DFT results

* LaYNiS5 (space group P4/nmm): r²SCAN+rVV10 maximum local magnetic moment 1.35 μ_B, saturation magnetization 0.00 T, absolute value of the spin polarization at E_F 0.00 %, energy of the lowest non-ferromagnetic order relative to the ferromagnetic state -209 meV per magnetic atom